Zn2O (P21) by DFT-r2SCAN -> density 6.25 g/cm³, energy above competing phases 27 meV/atom, cohesive energy 2.99 eV/atom, states at Fermi level 0.08 per eV per atom
amorphous silicon aluminum lanthanum oxynitride (Si0.59Al0.28La0.13O1.175N0.413) by r2SCAN+rVV10 (remark: a learned potential made the glass) -> density 3.379 g/cm³, Young's modulus 120.487 GPa, mean coordination of the cations 4.472, mean bond length 1.892 Å, formation energy -2.605 eV/atom
trigonal Nb4V3Mn11 (P-3m1) by DFT-r2SCAN -> density 7.42 g/cm³, cohesive energy 4.19 eV/atom, states at Fermi level 0.59 per eV per atom
monoclinic LaMnHfO5 (C2) by r2SCAN+U -> density 7.79 g/cm³, energy above competing phases 68 meV/atom, states at Fermi level 0.04 per eV per atom
olivine Li2ZnBr4 by r2SCAN+rVV10 -> density 3.54 g/cm³, energy above competing phases 19 meV/atom, cohesive energy 2.96 eV/atom
tetragonal Mn4Ni2PdCu9 (P4/mmm) by DFT-r2SCAN -> density 8.59 g/cm³, energy above competing phases 48 meV/atom, cohesive energy 3.94 eV/atom, states at Fermi level 0.42 per eV per atom
Sn7Se4Te3 (R3m) by DFT-r2SCAN -> density 6.188 g/cm³, mean distance to the nearest neighbour 3.063 Å, lattice constant a 4.366 Å, lattice constant c 74.58 Å, mean distance from the Sn site to its 6 nearest neighbours 3.085 Å
CuAu-ordered Ga2SbAs (P-4m2) by DFT-r2SCAN -> density 5.42 g/cm³, energy above competing phases 35 meV/atom, cohesive energy 3.08 eV/atom